BaLaSe2 (R-3m), spin-orbit: if heavy; phonons alone in r2SCAN, at 300 K; phonon contribution to the electrical resistivity at 300 K at the r2SCAN level, with any spin-orbit coupling (SOC) correction included 27.80 μΩ-cm; electron MFP at 300 K (r²SCAN, incl. SOC correction if any) 7.9 nm